| Crystal | Space group | Theory | Remark | Result | lab value |
|---|---|---|---|---|---|
| monoclinic Cr1 F5 Mn1 | C2/c | r2SCAN+U | - | shear modulus G 36.5 GPa; Young modulus 96.2 GPa; Poisson coefficient 0.32; density 3.71 g/cm^3; bulk modulus B 86.3 GPa; elastic anisotropy index Aᵁ 3.6 | Cr1 F5 Mn1 (orthorhombic): density = 3.72 g/cm³ |
| orthorhombic Co1 Ho1 Si1 | Pnma | r2SCAN | - | enthalpy of formation -0.70 eV atom⁻¹ | - |
| monoclinic Au1 La8 Sn2 | C2/m | r2SCAN | - | absorptive part of the interband relative permittivity at 3 eV 12; absorptive part of the interband relative permittivity at 5 eV 5.5 | - |
| orthorhombic Au1 Pt5 Sc2 | Pbam | r2SCAN | - | shortest Sc–Pt bond length 2.78 Å; smallest platinum–platinum separation d_min 2.81 Å; shortest Pt–Au bond length 2.83 Å | - |
| Ta4AlC3 MAX phase | - | vdW-DF3-opt2 | without LO-TO splitting | maximum zone-center phonon frequency (no LO-TO splitting) 681 cm-1 | highest zone-centre phonon = 685 cm⁻¹ (α, highest Raman-active mode, E1g, Raman spectroscopy) |
| monoclinic Eu1 Ge1 Pd1 | P21/c | r2SCAN | - | electron occupation of the 5d subshell per europium atom 1.5; barycentre of the filled part of the Eu 5d band referenced to the Fermi energy -3.07 eV; electron occupation of the 4f subshell per europium atom 6.8; barycentre of the filled part of the Eu 4f band referenced to the Fermi energy -0.38 eV; electron occupation of the 4d subshell per palladium atom 9.2; barycentre of the filled part of the Pd 4d band referenced to the Fermi energy -3.53 eV | - |
| NbSn | Cmcm | r2SCAN | - | intensity reflection coefficient at 450 nm 49 %; intensity reflection coefficient at 550 nm 52 %; intensity reflection coefficient at 633 nm 54 %; intensity reflection coefficient at 650 nm 54 % | - |
| tetragonal As1 Cu1 S2 Sc2 | I-4m2 | N12 | - | directionally averaged hole effective mass (harmonic mean) 1.188 m0; VRH shear modulus G 11.26 GPa; E_VRH 32.00 GPa; C11 97.00 GPa; C12 49.36 GPa | - |